MgHgZn2Se4 (I-42m), Se vacancy
functional: r²SCAN+rVV10 with HSE06 band edges
zero-phonon line (ZPL) for hole capture at q = +1: 1.15 eV
reorganization energy for hole capture by the q = +1 defect: 1.36 eV
avg. phonon energy (h⁺ capture at q = +1): 9 meV
lower bound on the HR factor for hole capture at charge +1: 154.1
classical activation energy for non-radiative capture of a hole by the defect with charge +1: 0.01 eV

Sr3CrNb2O9 (P-3m1)
functional: HSE
size of the largest magnetic moment inside any chromium atomic sphere: 2.32 μ_B
size of the largest magnetic moment inside any niobium atomic sphere: 0.20 μ_B

MoSr3N4 (C2/c)
functional: r²SCAN
bulk modulus K: 74 GPa

RaAcCuTe3 (Cmcm)
functional: r²SCAN+rVV10
zz component of the Ac electric-field-gradient tensor in its principal axis system: -5.05 ×10²¹ V/m²
actinium electric field gradient (EFG) asymmetry parameter: 0.94

PuLiNaBr6 (P-31c)
functional: r²SCAN+rVV10
average volume per atom: 29.7 Å^3/atom

K2TeSe2 (Cmc21)
functional: r²SCAN+rVV10
magnetic moment per atom: 0.00 Bohr magnetons per atom

Cu2NiO3 (Pmmn)
functional: r²SCAN+U
r2SCAN+U BTE phonon MFP at 50% thermal conductivity accumulation at 300 K: 107.4 nm
Γ_4ph/Γ_total of heat-carrying phonons at 300 K (r2SCAN+U, BTE): 6.9 %

K4Fe2O5 (P21/c)
functional: r²SCAN+U
vibrational Helmholtz free energy at 50 K: 49 meV per atom
vibrational Helmholtz free energy at 100 K: 46 meV per atom
vibrational Helmholtz free energy at 200 K: 33 meV per atom
vibrational Helmholtz free energy at 298 K: 10 meV per atom
vibrational Helmholtz free energy at 600 K: -100 meV per atom
vibrational Helmholtz free energy at 1000 K: -303 meV per atom

trimanganese silicide (Pm-3n), pressure: 6 GPa
functional: PBEsol+DMFT
largest paramagnetic-state d-shell local moment at long times: 0.673 μ_B
maximum equal-time d-shell moment: 2.038 μ_B
mass enhancement factor: 1.761

Ir(111) on AlF3(01−12) (rhombohedral trifluoride structure)
functional: r²SCAN+rVV10
remark: this method failed a lab check: a work of adhesion's change between two substrates
work of separation: 0.42 J m-2
adhesion energy W_ad (capped at twice the metal's surface energy): 0.42 J m-2
wetting angle θ: 149 deg

Zn2LaSrSi2 (P-3m1), ε_biax = +2.25% in the (0001) plane, all other strains zero
functional: SG4
computed band gap E_g: 0.00 eV

In3Au4Y (R-3m)
functional: r²SCAN
bulk modulus K: 78 GPa

In7Pt2Sc (I4/mmm)
functional: r²SCAN
bulk modulus K: 87 GPa

La5Si2Bi (I4/mcm)
functional: r²SCAN
DOS at the Fermi level: 0.67 per eV per atom

Li4Zn(NH2)6 (C2221)
functional: r²SCAN
ratio of bulk to shear moduli (K/G): 1.38
longitudinal sound velocity: 5.11 km/s
sound velocity v_T (shear mode): 3.10 km/s
average sound velocity: 3.43 km/s
T_Debye: 507 K
minimum lattice thermal conductivity κ_min: 1.6 W m⁻¹ K⁻¹

TiC(100)/Ag2BaGeS4(001) Schottky contact
functional: r²SCAN+rVV10 with HSE06 band edges
remark: this method failed a lab check: a barrier's change between two metals on one substrate
n-type SBH: 1.08 eV
p-type SBH: 0.549 eV

CsTiBr4 (C2/c)
functional: r²SCAN+U+rVV10
distance to the convex hull: 82 meV per atom
mass per unit volume: 3.71 g/cm³

Y2AsS (R-3m)
functional: r²SCAN
electrical resistivity at 300 K: 18.0 micro-ohm cm

lanthanum borate (Pnma), calculated at 300 K
functional: r²SCAN
cutoff frequency for 50% of the phonon heat transport in 100 nm grains: 78 cm^-1
cutoff frequency for 90% of the phonon heat transport in 100 nm grains: 227 cm^-1

AgSn2Te3 (Immm), +3% uniaxial strain along [010]
functional: HSE
lowest q = 0 optical phonon frequency ν_opt (minus sign if imaginary): -44.75 cm^-1

Ga2NiMg (Cmcm)
functional: r²SCAN
transition temperature T_c calculated with μ* set to 0.10: 0.25 K
transition temperature T_c calculated with μ* set to 0.16: 0.00 K

Pb2O2HI (C2/m), electrons
functional: HSE06 + spin-orbit coupling
S (300 K, doping 1e+18 cm⁻³): -464 uV/K
S (300 K, doping 1e+19 cm⁻³): -270 uV/K
S (300 K, doping 1e+20 cm⁻³): -110 uV/K
S (300 K, doping 1e+21 cm⁻³): -41 uV/K

In2NiBa6 (P21/c)
functional: r²SCAN
DOS at the Fermi level: 0.61 per eV per atom

perovskite potassium magnesium trifluoride (Pm-3m), fluorine self-interstitial (F_i)
functional: r²SCAN with HSE06 band edges
(0/+) CTL above the VBM: 0.96 eV
(0/+) CTL below the CBM: 8.64 eV
(−/0) CTL above the VBM: 3.27 eV
(−/0) CTL below the CBM: 6.34 eV

Pd8Ba8O23 (P-1)
functional: HSE
computed band gap E_g: 1.56 eV

Al2InScN4 (P3m1), uniaxially strained by -1% along [0001]
functional: GGA-PBEsol
a: 3.318 Å
unit cell dimension c: 10.54 Å
mass per unit volume: 4.457 g/cm³
average distance from each atom to its closest neighbor: 1.944 Å
shortest bond length from In to its first coordination sphere: 2.081 Å
first-shell In bond distance (max.): 2.192 Å

Al2Sr3Sb4 (C2/c)
functional: r²SCAN+rVV10
average QTAIM charge of Sr: 1.43 e
average QTAIM charge of Al: 1.71 e
average QTAIM charge of Sb: -1.93 e

BiGd3O7 (Cmcm)
functional: r²SCAN shifted to the HSE06 gap
E_onset (direct absorption, α = 1/μm): 3.06 eV
computed onset–gap separation (E_onset − E_gap): 0.35 eV
E_onset (direct absorption, α = 10/μm): 3.70 eV
direct-transition absorption coefficient α(589 nm): 0.00 per μm
ideal solar cell efficiency η (thickness L = 0.5 μm, direct absorption): 3.5 %

Ni4LaSb2 (P42/mnm), 121Sb Mössbauer spectrum
functional: r²SCAN
Sb isomer shift relative to InSb: 2.00 mm/s
quadrupole coupling eQV_zz at the Sb site: 6.04 mm/s
zz component of the Sb electric-field-gradient tensor in its principal axis system: 13.8 ×10²¹ V/m²
antimony electric field gradient (EFG) asymmetry parameter: 0.98

Sn2PdK6 (01-12) (R-3m)
functional: r²SCAN
surface energy γ: 0.24 J m-2

LaIrSi3 (I4mm)
functional: optB86b-vdW+U
DOS within ~0.2 eV of E_F: 0.328 states/eV per atom

cubic C(110) covered by PtCoO2(01-12)
functional: r²SCAN+rVV10
shortest distance across the interface: 1.39 Å